Calculated properties

Task: estimate the r2SCAN meta-GGA result for cubic Ba₁₂SrAu₆ (Im3̄).
Answer: total spin moment per formula unit 0.71 μB